First-principles data

Ho5Tc2O12 (C2/m) by r2SCAN shifted to the HSE06 gap (remark: 4f levels left out) -> calculated onset above band gap 0.11 eV, onset of direct absorption at 10 per μm 1.32 eV, direct absorption at 589 nm 0.00 per μm, efficiency of an ideal solar cell 0.5 μm thick by direct absorption 17.0 %
CoLi₂O₄Rb₂ (P-1, #2) by r2SCAN+U -> magnetic moment 0.00 μB/atom
Ti₂GaC(0001)/AlN(0001)A junction by r2SCAN+rVV10 (remark: this method failed a lab check: work of separation) -> work of separation 4.61 J/m²
trilithium heptaphosphide (P2₁2₁2₁, #19), silicon at the phosphorus position, site 4a: 0.03 0.94 0.57 by DD-RSH-CAM (remark: further charges may be stable) -> transition level above valence band (0/-1) 0.57 eV, transition level below conduction band (0/-1) 2.31 eV
NbZn (P4/mmm) by HSE06 -> bulk modulus 151 GPa
GdO₂ (C2/m, #12) by HSE06 -> calculated band gap 5.39 eV
AgRh₂Sc₆ (Immm, #71) by r2SCAN -> resistivity times mean free path along worst axis 39.3 ×10⁻¹⁶ Ω m²
GaPtZr₄ (I422, #97) by PET-OMat-S (machine-learned potential) -> shear modulus (Hill average) 27.23 GPa, Young's modulus (Hill average) 75.42 GPa, elastic constant C11 149.3 GPa, elastic constant C12 99.32 GPa, elastic constant C13 84.85 GPa, elastic constant C33 147.5 GPa